R-3m CuAlO2(01-12) on I4/mmm Ba2ZnN2(001) by r2SCAN+rVV10 → ideal work of separation (W_sep) 0.90 J m⁻², shortest film–substrate distance 1.97 Å, interface dipole barrier 3.06 eV
F-43m CdS(110) on Amm2 BaTiO3(010) by r2SCAN+rVV10 → ideal work of separation (W_sep) 1.17 J m⁻², shortest film–substrate distance 2.55 Å, interface dipole barrier 1.03 eV
TiGe2(010)/bcc W(110) interface, coincidence cell 3 by r2SCAN+rVV10 → ideal work of separation (W_sep) 4.06 J m⁻², shortest film–substrate distance 2.56 Å, ΔΦ (TiGe2 relative to W) -0.418 eV
Fm-3m Au(111) on Ama2 Sr2GeSe4(100) by r2SCAN+rVV10 (remark: this method failed a lab check: work of separation) → ideal work of separation (W_sep) 0.611 J m⁻²
Al(100)/AlO2H(100) interface by r2SCAN+rVV10 (remark: this method failed a lab check: work of separation) → ideal work of separation (W_sep) 0.273 J m⁻²
CuZn(110) on HfO2(100) (polar orthorhombic hafnia structure) by r2SCAN+rVV10 (remark: this method failed a lab check: a work of adhesion's change between two substrates) → separation work 0.920 J m⁻², work of adhesion (limited to the metal's work of cohesion) 0.923 J m⁻², Young contact angle θY 115 °
Fd-3m Si(100) on P-3m1 Sm2O2S(01-11) by r2SCAN+rVV10 → ideal work of separation (W_sep) 1.35 J m⁻², shortest film–substrate distance 1.71 Å, interface dipole barrier 2.01 eV
PbSb2O6(10-11)/hexagonal CdS(10-10) interface by r2SCAN+rVV10 → ideal work of separation (W_sep) 0.651 J m⁻², shortest film–substrate distance 1.64 Å, interface dipole barrier 0.195 eV